First-principles data

r²SCAN run on Sr3Ga4Al7 [C2/m] (remark: metallic, and in good metals electrons carry most of the heat) finished: Pugh's ductility index (B/G) = 1.47, longitudinal acoustic velocity = 5.15 km s⁻¹, S-wave velocity V_S = 3.07 km s⁻¹, Debye-averaged speed of sound = 3.40 km s⁻¹, Θ_D = 366 K, minimum lattice thermal conductivity κ_min = 0.82 W/(m K)
r²SCAN run on monoclinic ZrO2 [P21/c], C on O's site next to Ge on Zr's site (remark: the host may rearrange around C_O–Ge_Zr(+6); C_O–Ge_Zr(+6) may not be converged) finished: metastable trap level E_t − E_v (6+/5+) = 2.10 eV